Calculated properties

Formula & Symmetry & Functional & Remark & Result \\
\hline
HgZnSe₂ & R3m, no. 160 & r²SCAN & - & conventional cell volume (hexagonal axes) 311.5 Å³; number of atoms in the cell 12 \\
TaNb2Si4Ge2 & P1 & r²SCAN & - & unit cell volume 135.3 Å³; number of atoms in the cell 9; volume per atom 15.04 Å³ \\
Cs₂TeCl₄Br₂ & I4/mmm, no. 139 & HSE06 & - & unit cell volume (18 atoms) 651.9 Å³ \\
wurtzite CuI & - & r2SCAN+D3(BJ) & doubtful & unit cell volume (4 atoms) 106.7 Å³; volume per atom 26.68 Å³ \\
Pb₄ZnS₄Se & Cm, no. 8 & PBE & - & cell volume (Z = 2) 554.0 Å³ \\
Mg₂IrO₄ & C2/m, no. 12 & r²SCAN & - & unit cell volume 421.3 Å³; number of atoms in the cell 42 \\
Zr₄TaNbSi₄ & P4/m, no. 83 & MS-B86bl & - & unit cell volume 176.5 Å³; number of formula units Z 1; volume per atom 17.65 Å³ \\
HfZrO₄ & Pban, no. 50 & MACE-MPA-0 (machine-learned potential) & - & unit cell volume (12 atoms) 138.5 Å³; volume per atom 11.54 Å³ \\
Ba₄TiAs₄ & P4̄3n, no. 218 & r²SCAN & - & unit cell volume (72 atoms) 2475 Å³; volume per atom 34.38 Å³ \\
P & C2/m & r2SCAN+D4 & - & cell volume 418.4 Å³; number of atoms in the cell 16 \\
ScC₃Bi₄ & P3m1, no. 156 & r2SCAN+rVV10 & - & conventional cell volume (16 atoms) 374.7 Å³ \\
ZrTaWN₃ & P3m1, no. 156 & r²SCAN & - & unit cell volume 65.51 Å³; number of atoms in the cell 6; volume per atom 10.92 Å³ \\
La2O3 & P-3m1 & LDA & - & unit cell volume 77.91 Å³; number of formula units Z 1 \\
PbSi₇ & P4̄3m, no. 215 & r²SCAN & - & unit cell volume (Z = 1) 177.0 Å³ \\
MgGaP & P4/nmm, no. 129 & HSE06 & - & unit cell volume 116.8 Å³; number of atoms in the cell 6 \\
Li₁₅CuTa₁₆O₄₈ & P1̄, no. 2 & r2SCANh & - & conventional cell volume 888.0 Å³; number of atoms in the cell 80 \\
Ir & P-3m1 & r²SCAN & - & unit-cell volume 156.3 Å³; number of atoms in the cell 11; volume per atom 14.21 Å³ \\
MnRu₂Sb & R3̄m, no. 166 & r²SCAN & - & cell volume (hexagonal axes) 179.6 Å³; number of atoms in the cell 12; volume per atom 14.97 Å³ \\
TaSi₂ & Fddd, no. 70 & HSE06 & - & cell volume V (Z = 8) 348.9 Å³ \\
antiperovskite Ca₃BiN & Pm3̄m, no. 221 & PBEsol & - & volume of the conventional unit cell (5 atoms) 114.0 Å³; volume per atom 22.80 Å³ \\
GaAl₃O₆ & R3, no. 146 & SevenNet-l3i5 (machine-learned potential) & - & unit-cell volume (hexagonal axes, 30 atoms) 271.9 Å³ \\
SnSi₅Ge₁₀ & Imm2, no. 44 & PET-OMat-S (machine-learned potential) & - & volume of the conventional unit cell 747.9 Å³; number of formula units Z 2; volume per atom 23.37 Å³ \\
ScInI₆ & Pnnm, no. 58 & r²SCAN & - & volume of the conventional unit cell (Z = 2) 689.0 Å³ \\
SrCaMgTeO₆ & Pc, no. 7 & r²SCAN & - & volume of the unit cell (Z = 2) 242.0 Å³ \\
HfPdAs & P-62m & LAK & - & unit cell volume (Z = 3) 157.8 Å³ \\
Cr2TiO5 & C2/c & r2SCAN+U & - & volume of the conventional unit cell (Z = 4) 326.4 Å³ \\
CsBa2PCl2 & P-6m2 & PBEsol+D3(BJ) & - & unit cell volume (6 atoms) 206.2 Å³; volume per atom 34.36 Å³ \\
V₂MnCoAs₂ & R3m, no. 160 & PET-OMat-S (machine-learned potential) & - & conventional cell volume (hexagonal axes, Z = 3) 254.1 Å³ \\
Tl2WO4 & C2 & r2SCAN+rVV10 & - & unit-cell volume 525.8 Å³; number of atoms in the cell 28 \\
GaAl₅As₆ & Pm, no. 6 & GFN1-xTB (tight binding) & - & volume of the unit cell 264.6 Å³; number of formula units Z 1 \\
UHf₂ZrN₄ & P3̄m1, no. 164 & r²SCAN & - & conventional cell volume (Z = 1) 99.76 Å³; volume per atom 12.47 Å³ \\
YbFe₂ & P6₃/mmc, no. 194 & r²SCAN & - & volume of the conventional unit cell (Z = 4) 202.2 Å³ \\